When antisite Te on the Al sublattice in CaAl₂Te₄ (No. 125) (2d site at (0.75, 0.25, 0.5), at the chemical potential limit giving the lowest defect formation energy) is calculated with r2SCAN+rVV10 with HSE06 band edges, the formation energy with Fermi level in mid gap is 1.76 eV.
We ran r2SCAN+rVV10 with HSE06 band edges on Bi on Sr's site in SrBi2O4 (C2/m) (in the growth that favours it most) (remark: further charges may be stable) and found that its formation energy with Fermi level in mid gap is -0.36 eV.
We ran r2SCAN with HSE06 band edges on a vacancy on the Mo sublattice in triclinic silver dimolybdate (chemical potentials from equilibrium with the compound's decomposition products, position 2i, (x, y, z) = (0.33, 0.32, 0.75)) (remark: further charges may be stable) and found that its formation energy with Fermi level in mid gap is 3.71 eV.
When Sn at the In position in HgIn₄P₄S (No. 160) (3a site (0, 0, 0.4), most favorable growth conditions for the defect) is calculated with r2SCAN+rVV10 with HSE06 band edges, the formation energy with Fermi level in mid gap is 0.13 eV.
When antisite Ta on the Ag sublattice in Ag₂Ta₄O₁₁ (No. 167) (μ_i fixed by the host's decomposition phases) is calculated with r2SCAN with HSE06 band edges (remark: further charges may be stable), the formation energy with Fermi level in mid gap is 3.64 eV.
When Co at the Sc position in CaSc₂S₄ (No. 62) (Wyckoff position 4c at (0.09, 0.25, 0.9), growth conditions giving the defect its lowest formation energy) is calculated with r2SCAN with HSE06 band edges, the formation energy with Fermi level in mid gap is 1.12 eV.
When a vacancy on the Ag sublattice in AgBiCr₂O₈ (No. 82) (μ_i fixed by the host's decomposition phases) is calculated with r2SCAN with HSE06 band edges (remark: further charges may be stable; By its imaginary polar vibration the perfect crystal would distort at 0 K, and these numbers are for the undistorted form), the formation energy with Fermi level in mid gap is 1.23 eV.
We ran r2SCAN with HSE06 band edges on a vacancy on the As sublattice in MgCdSi₂As₄ (No. 82) (in the growth environment that most promotes this defect) and found that its formation energy with Fermi level in mid gap is 2.58 eV.
We ran r2SCAN with HSE06 band edges on a vacancy on the Nb sublattice in niobium iron antimonide half-Heusler (in the growth environment that most promotes this defect) and found that its formation energy with Fermi level in mid gap is 2.00 eV.
When O at the F position in C₂₀H₁₀BF₂N₃S₄ (No. 2) (chemical potentials from equilibrium with the compound's decomposition products, position 2i, (x, y, z) = (0.4, 0.78, 0.13)) is calculated with r2SCAN+rVV10 with HSE06 band edges, the formation energy with Fermi level in mid gap is 1.93 eV.
We ran r2SCAN+rVV10 with HSE06 band edges on antisite Te on the Cd sublattice in Cd₂TeSe (No. 115) (in the growth environment that most promotes this defect) (remark: further charges may be stable) and found that its formation energy with Fermi level in mid gap is 1.49 eV.
We ran r2SCAN with HSE06 band edges on S at the N position in CaCuN (No. 131) (in the growth environment that most promotes this defect) (remark: further charges may be stable) and found that its formation energy with Fermi level in mid gap is 2.23 eV.
When Fe at the Er position in NaErS₂ (No. 166) (in the growth environment that most promotes this defect) is calculated with r2SCAN with HSE06 band edges, the formation energy with Fermi level in mid gap is 0.90 eV.
When Te on Sb's site in Hf2Pd2AlSb (I-42d) (in the growth that favours it most) is calculated with r2SCAN with HSE06 band edges, the formation energy with Fermi level in mid gap is 0.78 eV.
When Al on Sn's site in Mg2SnS4 (Pnma) (in the growth that favours it most) is calculated with r2SCAN with HSE06 band edges, the formation energy with Fermi level in mid gap is 0.17 eV.
We ran r2SCAN+rVV10 with HSE06 band edges on Al on Ge's site in PdGeSeS2 (C2/m) (in the growth that favours it most) and found that its formation energy with Fermi level in mid gap is 0.71 eV.
We ran r2SCAN+rVV10 with HSE06 band edges on Li at the Cu position in copper(I) dicyanamide (No. 63) (μ_i fixed by the host's decomposition phases) (remark: Its formation energy is below zero at every Fermi level, so either the crystal takes up this defect in bulk, or a competing phase that would limit it isn't listed) and found that its formation energy with Fermi level in mid gap is -0.23 eV.
We ran r2SCAN with HSE06 band edges on a Hf interstitial in Y₄Hf₃O₁₂ (No. 2) (in the growth environment that most promotes this defect) (remark: further charges may be stable) and found that its formation energy with Fermi level in mid gap is -1.22 eV.
We ran r2SCAN+rVV10 with HSE06 band edges on interstitial H in Sr₂SnS₄ (No. 40) (in the growth environment that most promotes this defect) and found that its formation energy with Fermi level in mid gap is 1.27 eV.
We ran r2SCAN with HSE06 band edges on Sb at the Ge position in Ag₂BeGeS₄ (No. 82) (in the growth environment that most promotes this defect) and found that its formation energy with Fermi level in mid gap is 1.16 eV.
When interstitial Cu in alpha-SnO (P4/nmm) (in the growth that favours it most) is calculated with r2SCAN+rVV10 with HSE06 band edges, the formation energy with Fermi level in mid gap is 1.85 eV.
We ran r2SCAN with HSE06 band edges on La at the Sr position in alpha-strontium metasilicate (No. 15) (Wyckoff position 8f (0.09, 0.24, 0.5), at the chemical potential limit most favorable to the defect) (remark: further charges may be stable) and found that its formation energy with Fermi level in mid gap is -1.02 eV.
We ran r2SCAN with HSE06 band edges on a vacancy on the Na sublattice in NaY(PO₄)F (No. 12) (in the growth environment that most promotes this defect) (remark: further charges may be stable) and found that its formation energy with Fermi level in mid gap is -0.73 eV.
When P at the Si position in Ag₂MgSiS₄ (No. 82) (in the growth environment that most promotes this defect) is calculated with r2SCAN with HSE06 band edges, the formation energy with Fermi level in mid gap is 1.06 eV.
When Mg on Ag's site in Ag2MgSiTe4 (I-42m) (in the growth that favours it most) is calculated with r2SCAN+rVV10 with HSE06 band edges, the formation energy with Fermi level in mid gap is 0.62 eV.
We ran r2SCAN with HSE06 band edges on W at the Nb position in Cu₃NbSe₂S₂ (No. 35) (in the growth environment that most promotes this defect) (remark: further charges may be stable) and found that its formation energy with Fermi level in mid gap is 0.47 eV.
We ran r2SCAN with HSE06 band edges on a vacancy on the F sublattice in SrMgZnF₆ (No. 163) (in the growth environment that most promotes this defect) (remark: further charges may be stable) and found that its formation energy with Fermi level in mid gap is 0.54 eV.
We ran r2SCAN with HSE06 band edges on S on Ga's site in ZnGa2S4 (P-42m) (in the growth that favours it most) and found that its formation energy with Fermi level in mid gap is 2.56 eV.
We ran r2SCAN with HSE06 band edges on antisite Pb on the K sublattice in potassium hexahydroxoplumbate(IV) (No. 148) (μ_i fixed by the host's decomposition phases) (remark: further charges may be stable) and found that its formation energy with Fermi level in mid gap is -0.25 eV.
When antisite Mg on the Cd sublattice in MgCd₄Se₅ (No. 82) (in the growth environment that most promotes this defect) is calculated with r2SCAN+rVV10 with HSE06 band edges, the formation energy with Fermi level in mid gap is 0.02 eV.
When F at the S position in Zn₃SeS₂ (No. 9) (4a site (0.39, 0.25, 0.63), most favorable growth conditions for the defect) is calculated with r2SCAN with HSE06 band edges, the formation energy with Fermi level in mid gap is 1.02 eV.
We ran r2SCAN+rVV10 with HSE06 band edges on a Sb interstitial in rhombohedral antimony telluride (No. 166) (in the growth environment that most promotes this defect) and found that its formation energy with Fermi level in mid gap is 1.93 eV.